Computed values

Calculations on YZn2Ga in Amm2 with r2SCAN yield a volume of the conventional unit cell of 291.0 Å³ and a number of atoms in the cell of 16.
Calculations on monoclinic K$_{2}$Li$_{2}$NpTe$_{4}$ in No. 12 with r²SCAN+rVV10 yield a volume of the conventional unit cell of 569.5 Å³, a number of formula units Z of 2 and a volume per atom of 31.64 Å³.
With MEAM (force field), we obtain for B2 AlPd in No. 221 a volume of the conventional unit cell of 26.47 Å³, a number of formula units Z of 1 and a volume per atom of 13.23 Å³.
Calculations on rhombohedral La$_{4}$Ag$_{2}$CdGa in No. 166 with r2SCAN yield a volume of the conventional unit cell (hexagonal axes, Z = 3) of 677.7 Å³.
Calculations on LaPd5 in P6/mmm with PBEsol yield a volume of the conventional unit cell of 107.6 Å³, a number of formula units Z of 1 and a volume per atom of 17.94 Å³.
With r2SCAN, we obtain for tetragonal WPt$_{4}$ in No. 87 a volume of the conventional unit cell (Z = 2) of 152.1 Å³.
With r2SCAN, we obtain for Hf5Zr3N2 in Ibam a volume of the conventional unit cell of 742.4 Å³ and a number of atoms in the cell of 40.
Calculations on monoclinic NaPbYO$_{3}$ in No. 11 with r²SCAN+rVV10 yield a volume of the conventional unit cell (Z = 2) of 188.0 Å³.
Calculations on tetragonal Li$_{8}$O$_{3}$ in No. 139 with r2SCAN yield a volume of the conventional unit cell of 210.3 Å³ and a number of atoms in the cell of 22.
With r2SCAN, we obtain for trigonal LaGaTeO$_{6}$ in No. 163 a volume of the conventional unit cell (18 atoms) of 241.0 Å³.
With PBEsol, we obtain for AgZnTe2 in Amm2 a volume of the conventional unit cell of 921.7 Å³, a number of formula units Z of 8 and a volume per atom of 28.80 Å³.
Calculations on rhombohedral Cs$_{3}$SbBr$_{6}$ in No. 167 with r²SCAN+rVV10 yield a volume of the conventional unit cell (hexagonal axes) of 2559 Å³ and a number of formula units Z of 6.
Calculations on tetragonal Hg$_{2}$GePbBi$_{4}$ in No. 82 with PET-OMAD-S (machine-learned potential) yield a volume of the conventional unit cell of 588.2 Å³, a number of formula units Z of 2 and a volume per atom of 36.76 Å³.
Calculations on monoclinic AgMgGaTe$_{3}$ in No. 8 with HSE06 yield a volume of the conventional unit cell of 383.4 Å³ and a number of atoms in the cell of 12.
With HISS, we obtain for hexagonal HfZrSiP in No. 187 a volume of the conventional unit cell (8 atoms) of 151.3 Å³ and a volume per atom of 18.91 Å³.
With revPBE, we obtain for LiIO3 in P63 a volume of the conventional unit cell of 155.5 Å³ and a number of formula units Z of 2.